Simulation summary

Ba2Pd6AlP (R-3m) / r2SCAN / theoretical E_g: 0.00 eV
Cd4HgSTe4 (R3m) / OFR2 (remark: doubtful: the gap is so narrow that the bands may be crossed or inverted) / theoretical E_g: 0.09 eV
BaSe2 (Cm, No. 8) / HSE06 / theoretical E_g: 1.98 eV
scheelite LuNbO4 (I41/a) / HSE06 / theoretical E_g: 5.35 eV